trigonal VSe2 in P-3m1, 2D slab, 2 layers; PBE+D3(BJ) (remark: not the ground state); cleavage energy E_cl 0.61 J m⁻²